DFT results

tetragonal MgNiSi (No. 129)
functional: r²SCAN
computed Eg: 0.00 eV

hexagonal Ta4Cr3 (No. 191), +3.6% [0001] uniaxial strain, lateral dimensions fixed
functional: HSE
density of states within about 0.2 eV of the Fermi energy: 0.624 states/eV per atom
strain energy Es: 22.50 meV/atom
uniaxial stress (tension positive): 12.57 GPa

interface between Y3Si5 and Si(111), with interfacial As
functional: r²SCAN with HSE06 band edges
remark: this method failed its lab check
barrier height ΦBn: 0.15 eV
barrier height ΦBp: 0.97 eV

Ca2Ti3O8 (C2/m)
functional: r²SCAN
V/N: 12.3 A^3/atom

orthorhombic SrCaPd2Sn4 (No. 38)
functional: r²SCAN
C11: 93.8 GPa
C12: 67.5 GPa
C13: 30.4 GPa
C22: 118 GPa
C23: 40.1 GPa
C33: 72.8 GPa

monoclinic Mg2SnCdS4 (No. 12), in the unit cell of Mg2SnCdSe4
functional: B3LYP
computed smallest valence-to-conduction band gap at the same k-point: 2.820 eV

CaSnO3 (R-3), -3% uniaxial strain along [11-20], other dimensions held
functional: r²SCAN
lowest ω_opt(Γ) (< 0 if imaginary): 160.1 1/cm

orthorhombic LaIrO3 (No. 62), T = 300 K
functional: r²SCAN
force from third-order IFCs as % of that from second-order IFCs at classical thermal displacements: 18
percentage share of four-phonon interactions in the scattering of heat-conducting phonons: 6
percentage contribution of tunneling to thermal conductivity: 5

ScNi9In2 (R-3m)
functional: r²SCAN
μ_0M_s: 0.23 T
spin polarisation at the Fermi level: -52 %

K3Ca2PdO6 (C2/m)
functional: r²SCAN
net spin moment: 0.08 Bohr magnetons per atom

NaTlBaO3 (C2/c)
functional: r²SCAN shifted to the HSE06 gap
refractive index at 589 nm for light polarized almost perpendicular to the bc plane: 2.09
refractive index n for 589 nm light polarised at 6° to the c axis: 2.14
refractive index at 589 nm for light polarized along b: 2.22

Tl3POS3 (P63)
functional: r²SCAN + SOC
bandgap (r2SCAN, SOC included): 1.96 eV